Simulation summary

PtSe$_{4}$ [P2$_{1}$/c, #14] by r2SCAN+rVV10 → bandgap calculated with spin–orbit coupling (SOC) 0.00 eV
CdSn$_{0.233}$Si$_{0.767}$P$_{2}$ [I$\bar{4}$2d, #122], random mixed crystal by DFT-HSE06 → bandgap calculated with spin–orbit coupling (SOC) 1.97 eV
SrNi$_{2}$SnSb [P4/nmm, #129] by DFT-r2SCAN → bandgap calculated with spin–orbit coupling (SOC) 0.00 eV
Zr$_{2}$CuAuGa$_{2}$ [P3m1, #156] by DFT-HSE06 → bandgap calculated with spin–orbit coupling (SOC) 0.00 eV
In$_{2}$Se [I4$_{1}$/amd, #141] by DFT-HSE06 → bandgap calculated with spin–orbit coupling (SOC) 0.00 eV
monoclinic Rb3PbCe2S6 [C2/m, monoclinic] by r2SCAN+rVV10 → bandgap calculated with spin–orbit coupling (SOC) 0.00 eV
Ca$_{5}$SnBr$_{12}$ [C2/m, #12] by r2SCAN+rVV10 → bandgap calculated with spin–orbit coupling (SOC) 3.57 eV
PtAuTe$_{3}$ [P2$_{1}$/m, #11] by r2SCAN+rVV10 → bandgap calculated with spin–orbit coupling (SOC) 0.00 eV
BaMgSn$_{2}$ [Pnma, #62] by DFT-HSE06 → bandgap calculated with spin–orbit coupling (SOC) 0.00 eV
Ta$_{5}$W$_{4}$Ir [P4/mmm, #123] by DFT-r2SCAN → bandgap calculated with spin–orbit coupling (SOC) 0.00 eV
Mg$_{4}$HfIn$_{5}$ [P4/mmm, #123] by DFT-r2SCAN → bandgap calculated with spin–orbit coupling (SOC) 0.00 eV
Zr$_{2}$Pt$_{2}$Ge [P4/mbm, #127] by DFT-r2SCAN → bandgap calculated with spin–orbit coupling (SOC) 0.00 eV
Li4Pa3NpTe8 [R-3m] by r2SCAN+rVV10 → bandgap calculated with spin–orbit coupling (SOC) 0.00 eV
PdPtIn [P2$_{1}$/m, #11] by DFT-r2SCAN → bandgap calculated with spin–orbit coupling (SOC) 0.00 eV
rhombohedral Ca4TiSnGe4F30 [R-3, no. 148] by DFT-HSE06 → bandgap calculated with spin–orbit coupling (SOC) 4.49 eV
Ti$_{8}$Sn$_{2}$Bi [C2/m, #12] by DFT-r2SCAN → bandgap calculated with spin–orbit coupling (SOC) 0.00 eV
BiCu6S6 [Cm] by DFT-r2SCAN → bandgap calculated with spin–orbit coupling (SOC) 0.00 eV
Ba$_{24}$Sc$_{23}$GaO$_{60}$ [Pm, #6] by DFT-HSE06 → bandgap calculated with spin–orbit coupling (SOC) 4.19 eV
Au$_{3}$GaSn [C2/m, #12] by DFT-r2SCAN → bandgap calculated with spin–orbit coupling (SOC) 0.00 eV
SnNb$_{3}$S$_{6}$ [P6$_{3}$22, #182] by DFT-HSE06 → bandgap calculated with spin–orbit coupling (SOC) 0.00 eV
Ga0.111In0.889Sb [F-43m], random alloy by DFT-HSE06 → bandgap calculated with spin–orbit coupling (SOC) 0.15 eV, calculated bandgap bowing coefficient b 0.38 eV
Ca$_{3}$Pt$_{6}$SiB$_{2}$ [R$\bar{3}$m, #166] by DFT-r2SCAN → bandgap calculated with spin–orbit coupling (SOC) 0.00 eV